Computed values

With r²SCAN+rVV10 shifted to the HSE06 gap, we obtain for ordered CaBr₀.₅Cl₁.₅ (C2/m) a zero-frequency electronic refractive index of 1.70, an electronic dielectric constant of 2.90, a refractive index at 589 nm of 1.73, a long-wavelength refractive-index anisotropy of 0.033, a 589 nm birefringence of 0.035 and a V-number of 43.
Calculations on the U-Pd-Sn compound UPdSn (P6₃/mmc) with r²SCAN yield an intraband plasma frequency of 2.01 eV, a Fermi velocity v_F (rms) of 2.68 ×10⁵ m/s, a ρλ of 35.5 ×10⁻¹⁶ Ω m², a minimum plasma frequency of 1.63 eV, a maximum plasma frequency of 2.62 eV and a best-axis ρλ of 23.0 ×10⁻¹⁶ Ω m².